First-principles data

crystal; space group; experiment; functional; remark; result
Ti2AlC MAX phase; -; band gap 0 eV (MAX phase, a metal, no gap), Sommerfeld coefficient 4.6 mJ/(mol K²) (MAX phase, low-temperature heat capacity); r²SCAN+DMFT at 600 K with a fixed double counting, paramagnetic; -; "paramagnetic DMFT band gap 0.0 eV; DMFT mass enhancement 1.11; DMFT Sommerfeld coefficient Cel/T per formula unit 3.1 mJ/(mol K²); DMFT instantaneous local magnetic moment 1.54 Bohr magnetons; DMFT local moment m_loc on long timescales 0.07 Bohr magnetons"
amorphous Hf89Al11 oxide; -; -; r²SCAN+rVV10; a learned potential made the glass; "S_vib at T = 300 K 2.39 k_B per atom; vibrational zero-point energy 69.5 meV/atom"
orthorhombic C2H5Cl3O; Pca21, no. 29; -; r²SCAN+rVV10; -; "Cv (T = 50 K) 55 J/(mol K); Cv (T = 100 K) 87 J/(mol K); Cv (T = 200 K) 116 J/(mol K); Cv (T = 298 K) 136 J/(mol K); Cv (T = 600 K) 185 J/(mol K); Cv (T = 1000 K) 220 J/(mol K)"
hexagonal ScTi2Zn6; P6/mmm, no. 191; -; DFT-r2SCAN; -; "convex hull distance ΔE_hull 47 meV/atom; cohesive energy 2.75 eV per atom; N(EF) 0.53 per eV per atom; bare electronic specific heat coefficient γ 11.25 mJ/(mol K²); density 6.29 g/cc"
2H-tungsten disulfide (WS2); P63/mmc, no. 194; heat capacity 15.188 cal/(mol K) (298 K); r²SCAN+rVV10; -; "Cv (T = 50 K) 9.6 J/(mol K); Cv (T = 100 K) 26.4 J/(mol K); Cv (T = 200 K) 52.2 J/(mol K); Cv (T = 298 K) 63.0 J/(mol K); Cv (T = 600 K) 71.7 J/(mol K); Cv (T = 1000 K) 73.5 J/(mol K)"
monoclinic TiMoS3; P21/m, no. 11; -; DFT-r2SCAN; -; "convex hull distance ΔE_hull 30 meV/atom; cohesive energy 5.07 eV per atom; N(EF) 0.35 per eV per atom; bare electronic specific heat coefficient γ 4.20 mJ/(mol K²); density 4.70 g/cc"
AuSn4 with Co on 2 of 4 Au sites; -; -; DFT-r2SCAN; -; "excess volume relative to the pure elements -4.66 %; ΔHf -0.0522 eV/atom; ΔE vs. competing phases 0.0016 eV/atom"
orthorhombic Ca5Pd4; Pnma, no. 62; -; DFT-r2SCAN; -; "convex hull distance ΔE_hull 1 meV/atom; cohesive energy 3.62 eV per atom; N(EF) 0.36 per eV per atom; bare electronic specific heat coefficient γ 7.65 mJ/(mol K²); density 4.76 g/cc"
Fe3Ge2O8; P21/c; -; r²SCAN+U; -; "Cv (T = 50 K) 26 J/(mol K); Cv (T = 100 K) 91 J/(mol K); Cv (T = 200 K) 188 J/(mol K); Cv (T = 298 K) 240 J/(mol K); Cv (T = 600 K) 298 J/(mol K); Cv (T = 1000 K) 313 J/(mol K)"
orthorhombic La2YIr; Pnma, no. 62; -; DFT-r2SCAN; -; "convex hull distance ΔE_hull 29 meV/atom; cohesive energy 5.31 eV per atom; N(EF) 0.90 per eV per atom; bare electronic specific heat coefficient γ 8.44 mJ/(mol K²); density 7.63 g/cc; spin-orbit-corrected formation energy per atom -0.521 eV per atom"
tetragonal In3SnSe4; I4/mmm, no. 139; -; r²SCAN+rVV10; -; "convex hull distance ΔE_hull 98 meV/atom; cohesive energy 3.29 eV per atom; N(EF) 0.42 per eV per atom; bare electronic specific heat coefficient γ 7.84 mJ/(mol K²); density 6.39 g/cc; spin-orbit-corrected formation energy per atom -0.507 eV per atom"
Ni5Ga3(s); -; -; DFT-r2SCAN; -; "excess volume relative to the pure elements -16.5 %; ΔHf -276.8 kJ/mol; ΔE vs. competing phases -3.12 kJ/mol"